Computed values

| crystal | space group | theory | remark | result |
|---|---|---|---|---|
| Sn2O3 | P21/c | r2SCAN+rVV10 | - | magnetic moment 0.00 μB/formula unit |
| Cu2TiTe2 | P-3m1 | HSE06+D3 | - | total spin moment per formula unit 0.00 μB |
| AgBiSe2 | P63mc | r2SCAN+rVV10 | - | magnetic moment per formula unit 0.00 μB |
| Mn4B6PoO12 | I-43m | r2SCAN+U | - | total magnetic moment 0.00 μB per formula unit |
| RuPdP4 | P21 | r2SCAN+rVV10 | - | net magnetic moment per f.u. 0.00 Bohr magnetons |
| LiVI3 | P63/mmc | B3LYP | not the ground state | net magnetic moment per f.u. 3.0 Bohr magnetons |
| BaAl2GeS6 | P1 | r2SCANh | - | net moment per formula unit 0.00 μB |
| Fe3RuGa2 | P1 | DFT-r2SCAN | another spin order may be lower | magnetic moment per formula unit 8.91 μB |
| Ca3NiN3 | Cmcm | DFT-HSE06 | another spin order may be lower | total magnetic moment per formula unit 1.00 μB |
| EuGa2Si2O8 | P-3 | DFT-r2SCAN | - | total magnetic moment 7.00 μB/formula unit |
| Y6FeBi2 | P-62m | vdW-DF2 | - | net magnetic moment 0.70 μB per formula unit |
| La6SnGe | P4/mmm | DFT-r2SCAN | - | net magnetic moment 0.47 μB/formula unit |
| Sr2Nb5O9 | P4/mmm | DFT-PBEsol | - | net magnetic moment 0.00 μB per formula unit |
| RbHg2UI6 | R-3 | r2SCAN+U | - | net magnetic moment per f.u. 0.00 Bohr magnetons |
| FeRhIn6 | Pmn21 | DFT-r2SCAN | - | magnetic moment per formula unit 0.00 μB |
| tetragonal double perovskite Sr2CdWO6 | - | DFT-r2SCAN | - | net moment 0.00 μB/formula unit |